First-principles data

crystal; symmetry; case; expt.; method; remark; result
orthorhombic Cr4AlB4; Immm, no. 71; -; -; r²SCAN; -; "shear modulus 215 GPa; Young's modulus (Y) 499 GPa"
hexagonal La3AgGeS7; P63, no. 173; at T = 300 K; -; r²SCAN; -; "frequency below which phonons contribute 50% of κ_L in 100 nm grains 49 1/cm; frequency below which phonons contribute 90% of κ_L in 100 nm grains 100 1/cm"
monoclinic NaLaScSbO6; Pc, no. 7; -; -; r²SCAN; -; "electron occupation of the 5d subshell per lanthanum atom 1.1; occupied La 5d band center relative to the valence band maximum -2.20 eV; electron occupation of the 4f subshell per lanthanum atom 0.2; occupied La 4f band center relative to the valence band maximum -1.34 eV; electron occupation of the 3d subshell per scandium atom 1.2; occupied Sc 3d band center relative to the valence band maximum -2.34 eV"
Pd2Te2Se; P21/m; -; -; HSE; -; calculated SOC-corrected band gap 0.00 eV
2H-CuGaO2; P63/mmc; -; -; r²SCAN; -; "temperature derivative of the valence band maximum energy at 300 K without thermal expansion 0.01 meV/K; shift of the valence band top due to zero-point vibrations in a fixed cell 125 meV; VBM renormalization at 300 K without thermal expansion 125 meV"
monoclinic Y4SbAs2Te; P2/m, no. 10; -; -; r²SCAN+rVV10; -; Te-5p N(E_F) per eV per Te atom 0.061
orthorhombic CuAlSSe; I212121, no. 24; -; -; SG4; -; E_form -0.6 eV per atom
trigonal CsTlCeCl6; P-31c, no. 163; -; -; r²SCAN+rVV10 shifted to the HSE06 gap; -; "long-wavelength refractive index 1.77; electronic contribution to the dielectric constant 3.15; index of refraction at 589 nm 1.87; optical anisotropy Δn in the long-wavelength limit 0.075; 589 nm birefringence 0.121; direct absorption edge (α = 1 μm⁻¹) 2.76 eV"
trigonal CaMgTeSO8; P3m1, no. 156; -; -; r²SCAN; doubtful; harmonic mean of the directional hole effective masses 4.251 m_e
Ag3BiS3; R3c; -; -; r²SCAN; -; "frequency ω of the strongest infrared-active mode 227 1/cm; band strength A of the most intense IR absorption 497 km/mol; sum of IR intensities 1397 km/mol; max. polar LO freq. 307 1/cm"
tetragonal Si2BP; I-42d, no. 122; -; -; the RPA on formation and cohesion (on r²SCAN's orbitals); -; "cohesive energy E_coh from ACFDT-RPA 4.68 eV per atom; ΔE_f^RPA -0.22 eV per atom"
orthorhombic Li3RhH4; Cmcm, no. 63; -; -; r²SCAN; -; average volume per atom 9 A^3/atom
monoclinic Sr2Ag2ZrS5; C2/m, no. 12; -; -; r²SCAN; -; harmonic mean of the directional hole effective masses 0.553 m_e
monoclinic In2GaAlP3Sb; Cm, no. 8; -1% isotropic strain within the (001) plane; -; r²SCAN; -; calculated electronic band gap 0.6 eV
orthorhombic CsNaLi4AsP; Pmm2, no. 25; -; -; PET-MAD-S 1.6+D3(BJ) (machine-learned potential); -; lowest optical phonon frequency at Γ (imaginary shown as negative) 53.94 1/cm
orthorhombic CoSbSe3; Pnma, no. 62; -; -; r²SCAN+rVV10; -; "closest Co–Se contact distance 2.36 Å; closest Sb–Se contact distance 2.65 Å"
BaLa2PtO5; P4/mbm; at 300 K; -; r²SCAN; -; "third-order force as a percentage of the second-order force for classical thermal displacements 16; 100 × τ_4ph⁻¹/τ_total⁻¹ for heat-carrying modes 11; percentage contribution of tunneling to thermal conductivity 17"
Cs4AuBr3; Cmmm; -; -; r²SCAN+rVV10 shifted to the HSE06 gap; -; "direct absorption edge (α = 1 μm⁻¹) 4.10 eV; calculated onset–gap separation (E_onset − E_gap) 0.14 eV; direct absorption edge (α = 10 μm⁻¹) 4.12 eV; direct absorption coefficient at 589 nm 0.00 per μm; theoretical maximum power conversion efficiency of a 0.5 μm thick solar cell from direct absorption 0.0 %"
monoclinic BiMnSnO6; Pc, no. 7; -; -; r²SCAN+U; -; E_form -1.6 eV per atom
monoclinic Ca6Sb2AsP; P21/c, no. 14; antimony-site oxygen, optimal growth conditions for forming the defect; -; r²SCAN+rVV10 with HSE06 band edges; -; "defect formation energy ΔH_D,q (q = +1, E_F = E_V) 1.18 eV; defect formation energy ΔH_D,q (q = 0, E_F = E_V) 2.31 eV; defect formation energy ΔH_D,q (q = -1, E_F = E_V) 3.95 eV"
Zn2TiO4; P4322; -; Zn2TiO4 (spinel, Fd-3m): density = 5.12 g/cm³; r²SCAN; -; "density 5.33 g/cm³; signed distance to the hull of all other phases (positive above) 12 meV/atom; E_coh 5.05 eV per atom"
Ag3NbS4; P-43m; interstitial S; -; r²SCAN+rVV10 with HSE06 band edges; further charges may be stable; "acceptor level (-/0) above E_v 2.11 eV; acceptor level (-/0) below E_c 0.45 eV"
Cu2WO4; P-1; -; -; r²SCAN; -; "elastic stiffness constant C24 -14.5 GPa; elastic stiffness constant C25 -15.0 GPa; elastic stiffness constant C26 -12.9 GPa; elastic stiffness constant C34 -12.2 GPa; elastic stiffness constant C35 1.2 GPa; elastic stiffness constant C36 -5.4 GPa"
monoclinic NaZr2TiF11; C2/m, no. 12; -; -; r²SCAN+U; -; "mean atoms-in-molecules (AIM) charge on Na 0.92 e; mean atoms-in-molecules (AIM) charge on Zr 2.89 e; mean atoms-in-molecules (AIM) charge on Ti 1.75 e; mean atoms-in-molecules (AIM) charge on F -0.77 e"